Task: estimate the r2SCAN result for Pd22Se3 (space group C222).
Answer: unit-cell volume 1649 Å³, number of formula units Z 4 and volume per atom 16.49 Å³

Q: What does r2SCAN give for Hf3Zn5 (space group Cmcm)?
A: The cell volume V (32 atoms) is 538.2 Å³ and the volume per atom is 16.82 Å³.

Task: estimate the PBE result for rutile zinc(II) fluoride (space group P4_2/mnm, No. 136) (remark: doubtful: it relaxed to a cell whose proportions differ from the given one's by over 8%).
Answer: unit cell volume 73.01 Å³ and number of atoms in the cell 6

Task: estimate the GFN1-xTB (tight binding) result for ordered AgCl0.5Br0.5 (space group Imma, No. 74).
Answer: cell volume 750.6 Å³, number of atoms in the cell 32 and volume per atom 23.46 Å³